Calculated properties

Crystal; Space group; Theory; Wire-grid polarizer extinction ratio at 248 nm [dB]; WGP transmission T (λ = 248 nm) [%]
Ti2BiAgO6; R3; Meep, on r2SCAN with the gap of HSE06; 22.4; 46